At the MACE-MPA-0 (machine-learned potential) level, Pd<sub>3</sub>Pt<sub>2</sub>Fe<sub>2</sub> (No. 139) shows a cell volume V (Z = 2) of 205.0 Å³.

At the DFT (PBE) level, NiLaTe (No. 194) shows a unit-cell volume (Z = 2) of 141.9 Å³.

At the r2SCAN meta-GGA level, Li4Mn3O7 (P1) shows a unit cell volume (14 atoms) of 120.0 Å³.

According to PET-OMat-S (machine-learned potential), cubic RuSe<sub>2</sub> has a unit cell volume (Z = 4) of 215.7 Å³ and a volume per atom of 17.97 Å³.

At the r2SCAN+U level, Mg5VO6 (C2/m) shows a conventional cell volume of 452.2 Å³, a number of formula units Z of 4 and a volume per atom of 9.420 Å³.

According to PET-MAD-S 1.6 (machine-learned potential), ZrHfGe<sub>2</sub>O<sub>8</sub> (No. 65) has a cell volume V of 264.0 Å³ and a number of formula units Z of 2.

At the HSE06 hybrid DFT level, HgMgTe<sub>2</sub> (No. 115) shows a cell volume of 138.1 Å³ and a number of formula units Z of 1.

At the HSE12s level, Ag<sub>3</sub>ScMgCa (No. 139) shows a conventional cell volume (24 atoms) of 524.4 Å³.